DFT results

Ca2Al3SiH2 (P4mm) / the learned potential PET-MAD, at its own relaxed structure and not DFT's / equilibrium volume predicted by a machine-learned interatomic potential 17.56 A^3/atom / ML-potential energy of formation for structures optimised with the same potential -0.363 eV per atom / MLIP energy above competing phases (MLIP-relaxed structures) 68 meV per atom
SiEt3(OMe), 120 °C / B3LYP-D3(BJ) energies with OrbMol vibrations in transition-state theory / log10 of the oxide selectivity 4.93
triclinic Ge4 Ta4 Yb1 (P-1, #2) / DFT (r2SCAN) / crystallographic density Dx 12.66 g/cm³ / cohesive energy of the solid 5.95 eV per atom / DOS at EF 0.26 per eV per atom
SbPO4 (P21/m), (010) surface, 14.6 Å film / PBE+D3 / surface ionization energy 6.78 eV
Al2PSb (P3m1) / PET-OMAD-S (machine-learned potential) / elastic constant C44 26.03 GPa / Poisson's ratio (Voigt–Reuss–Hill average) 0.294 / Vickers hardness (empirical model) 4.494 GPa / longitudinal sound speed in the polycrystalline material 5.391 km s⁻¹ / transverse sound velocity vt of the polycrystalline aggregate 2.913 km s⁻¹ / θD^el 333.4 K
FeCl2 (C2/m), double counting: following, kelvin: 600 / PBEsol+DMFT at 600 K, paramagnetic / DMFT band gap in the paramagnetic phase 3.5 eV / max. long-lived local moment mz (DMFT, PM phase) 3.9 μ_B / largest instantaneous local magnetic moment along one axis from DMFT 3.89 μ_B
rhombohedral Al2 C2 N1 O2 Sc3 (R-3m, #166) / DFT (r2SCAN) / volume 11.6 A^3/atom
rhombohedral In2 S4 Zn1 (R3m, #160) / a calculation of effective masses (r2SCAN on HSE06+D3's structure, without spin-orbit coupling) / average hole effective mass 0.83 m_0 / m*_DOS,e 0.18 m_0 / electron effective mass in the lightest direction 0.18 m_0 / heaviest principal electron mass 0.20 m_0 / splitting between the lowest and next conduction bands at the conduction band minimum 0.58 eV / hole density-of-states effective mass 2.23 m_0